| crystal | space group | functional | result |
|---|---|---|---|
| tetragonal CuAgBr2 | P-4m2, No. 115 | vdW-DF-cx | volume of the conventional unit cell 103.9 Å³; number of formula units Z 1; volume per atom 25.98 Å³ |
| hexagonal Cd2HgS3 | P63mc, No. 186 | Stillinger-Weber (force field) | volume of the conventional unit cell (12 atoms) 299.2 Å³ |
| inverse spinel magnesium thioindate | Imma, No. 74 | r2SCAN0 | volume of the conventional unit cell (28 atoms) 612.9 Å³ |
| orthorhombic V2Mo | Fmmm, No. 69 | r2SCAN | volume of the conventional unit cell (Z = 4) 168.2 Å³ |